DFT results

When zircon GdVO4(100) surface (3.6 Å slab) is calculated with HSE12s, the surface ionization potential (IP) is 8.30 eV.
We ran DFT (r2SCAN) on the (11-20) facet of KAs4O6(N3) [P6/mmm] (outermost layer half a layer of O, subsurface KAs4O2N3, from the bulk band edges) and found that its surface ionization potential (IP) is 5.02 eV.
We ran hybrid DFT (HSE06) on Tutton salt Tl2Cu(SeO4)2·6H2O(100) surface (outermost layer 2 O, subsurface Tl, from the bulk band edges) and found that its surface ionization potential (IP) is 7.50 eV.
We ran hybrid DFT (HSE06) on ordered In0.875Al0.125As(110) surface [F-43m] (outermost layer As, subsurface In4As2, from the bulk band edges) and found that its surface ionization potential (IP) is 5.26 eV.
We ran hybrid DFT (HSE06) on ordered Cd0.5Zn0.5S(112) surface [P-4m2] (outermost layer S, subsurface CdZn, from the bulk band edges) and found that its surface ionization potential (IP) is 6.64 eV.
We ran hybrid DFT (HSE06) on the (11-1) surface of MnTiO4 [P21/c] (ending in O over MnTiO2, from the bulk band edges) and found that its surface ionization potential (IP) is 8.50 eV.
When a neutral missing Se atom (VSe) (next to 1 In and 2 Sb) in a sheet of InSbSe3 (20 atoms/cell) is calculated with hybrid DFT (HSE06), the ionization potential (IP) is 5.06 eV.
We ran hybrid DFT (HSE06) on Zr2TiO6(101) surface [P4_2/mnm] (8.5 Å slab) and found that its surface ionization potential (IP) is 8.79 eV.